{"compound": "MnFeCo2Ni4", "space_group": "Pmm2", "method": "MACE-MPA-0 (machine-learned potential)", "unit cell volume [Å³]": 90.56, "number of atoms in the cell": 8}
{"compound": "CaAsS3", "space_group": "C2/m", "method": "r²SCAN+rVV10", "unit cell volume (20 atoms) [Å³]": 504.4}
{"compound": "Cs2Li2SnO4", "space_group": "C2/m", "method": "GGA-PBEsol", "unit cell volume [Å³]": 265.9, "number of atoms in the cell": 18}
{"compound": "Cs2NaInBi2", "space_group": "Ibam", "method": "r²SCAN+rVV10", "unit cell volume (Z = 4) [Å³]": 973.0}
{"compound": "GaAl3O6", "space_group": "Pna21", "method": "r2SCAN meta-GGA", "unit cell volume [Å³]": 368.4, "number of atoms in the cell": 40, "volume per atom [Å³]": 9.210}
{"compound": "GeTi3O8", "space_group": "P-4m2", "method": "GGA-PBE", "unit cell volume (12 atoms) [Å³]": 138.9}
{"compound": "Mg2SiGePSb3", "space_group": "P1", "method": "r²SCAN+D3(BJ)", "unit cell volume [Å³]": 221.3, "number of formula units Z": 1}
{"compound": "In4PAs3", "space_group": "I-42m", "method": "DFT-LDA", "unit cell volume (16 atoms) [Å³]": 426.7, "volume per atom [Å³]": 26.67}
{"compound": "Co4GaGe3", "space_group": "R3", "method": "r2SCAN meta-GGA", "unit cell volume (hexagonal axes, 24 atoms) [Å³]": 294.0}
{"compound": "Hf12Os9Ag5", "space_group": "Cmmm", "method": "r2SCAN meta-GGA", "unit cell volume (52 atoms) [Å³]": 910.5}
{"compound": "YAsO4", "space_group": "P6222", "method": "HSE06 hybrid DFT", "unit cell volume [Å³]": 410.5, "number of atoms in the cell": 18}
{"compound": "Au", "space_group": "I4/mmm", "method": "DFT-LDA", "unit cell volume [Å³]": 33.63, "number of atoms in the cell": 2}
{"compound": "GaSn3C3N", "space_group": "Pm", "method": "PET-OMat-S (machine-learned potential)", "unit cell volume (Z = 1) [Å³]": 122.6}
{"compound": "Au2MgZnPt8", "space_group": "Cm", "method": "GGA-PBEsol", "unit cell volume (24 atoms) [Å³]": 366.5}
{"compound": "Sn3SO6", "space_group": "Cmcm", "method": "rev-vdW-DF2", "unit cell volume [Å³]": 680.6, "number of formula units Z": 4}
{"compound": "Cu2GeSSe2", "space_group": "Cmc21", "method": "PET-MAD-S 1.6 (machine-learned potential)", "unit cell volume [Å³]": 490.4, "number of atoms in the cell": 24}
{"compound": "Fr2NaBiH2F4", "space_group": "I4/mmm", "method": "PET-MAD-S 1.6 (machine-learned potential)", "unit cell volume (Z = 2) [Å³]": 404.8, "volume per atom [Å³]": 20.24}
{"compound": "Au2InGaTe4", "space_group": "I-4", "method": "r2SCAN meta-GGA", "unit cell volume [Å³]": 537.3, "number of atoms in the cell": 16}
{"compound": "MgZnO2", "space_group": "P3m1", "method": "r2SCAN meta-GGA", "unit cell volume (4 atoms) [Å³]": 47.23, "volume per atom [Å³]": 11.81}
{"compound": "Pd3Al", "space_group": "Pm-3m", "method": "EAM (force field)", "unit cell volume [Å³]": 60.63, "number of atoms in the cell": 4}
{"compound": "NaSbOSe", "space_group": "R3m", "method": "WC", "unit cell volume (hexagonal axes, Z = 3) [Å³]": 234.3}
{"compound": "TlSbSe2", "space_group": "C2/m", "method": "r²SCAN+rVV10", "unit cell volume [Å³]": 447.0, "number of formula units Z": 4}
{"compound": "Pd3Pb", "space_group": "Pm-3m", "method": "r²SCAN0", "unit cell volume [Å³]": 66.32, "number of atoms in the cell": 4}
{"compound": "Zn5STe4", "space_group": "I-4", "method": "r2SCAN meta-GGA", "unit cell volume [Å³]": 530.4, "number of formula units Z": 2}
{"compound": "cubic perovskite NaMoO3", "method": "r²SCAN+U", "unit cell volume (Z = 1) [Å³]": 58.25}
{"compound": "Cd2ZnTe3", "space_group": "Imm2", "method": "bond-order (force field)", "unit cell volume (12 atoms) [Å³]": 380.0}
{"compound": "W3TaMo2Al2", "space_group": "Pmm2", "method": "HSEsol", "unit cell volume (8 atoms) [Å³]": 121.5}
{"compound": "Cs2CrSnCl6", "space_group": "I4/mmm", "method": "r²SCAN+U+rVV10", "unit cell volume [Å³]": 585.8, "number of formula units Z": 2}
{"compound": "NiPt", "space_group": "Pmma", "method": "r2SCAN meta-GGA", "unit cell volume [Å³]": 52.71, "number of atoms in the cell": 4}
{"compound": "BeSO4", "space_group": "I-4", "method": "PET-OMATPES (a learned potential that was trained on r²SCAN), at its own relaxed structure and not DFT's", "unit cell volume (12 atoms) [Å³]": 138.4}
{"compound": "β-As2Te3", "method": "r²SCAN+D4", "unit cell volume (hexagonal axes) [Å³]": 428.0, "number of formula units Z": 3}
{"compound": "NbO", "space_group": "Pm-3m", "method": "GGA-PBEsol", "unit cell volume (Z = 3) [Å³]": 73.60, "volume per atom [Å³]": 12.27}